## monoclinic V3Ni6Al [No. 11]
DFT (r2SCAN) results
cell volume (Z = 2): 227.6 Å³

## orthorhombic HgCdSBr [No. 65]
DFT (PBEsol) results
volume of the unit cell: 850.6 Å³
number of formula units Z: 8

## rhombohedral Hf2AlN [No. 160]
vdW-DF2 results
cell volume (hexagonal axes): 198.7 Å³
number of formula units Z: 3
volume per atom: 16.56 Å³

## ReB3 [R-3m]
hybrid DFT (HSE06) results
unit cell volume (hexagonal axes): 215.6 Å³
number of formula units Z: 6
volume per atom: 8.982 Å³

## Hf3NbC4 [R-3m]
DFT (r2SCAN) results
cell volume V (hexagonal axes): 291.6 Å³
number of formula units Z: 3

## K3NaAlH6 [P-3m1]
DFT (r2SCAN) results
conventional cell volume: 432.3 Å³
number of atoms in the cell: 22

## rhombohedral BiAl(BO3)2 [No. 167]
DFT (r2SCAN) results
conventional cell volume (hexagonal axes): 612.6 Å³
number of formula units Z: 6
volume per atom: 10.21 Å³

## monoclinic YMoN3 [No. 11]
PET-OMat-S (machine-learned potential) results
cell volume V (10 atoms): 155.5 Å³
volume per atom: 15.55 Å³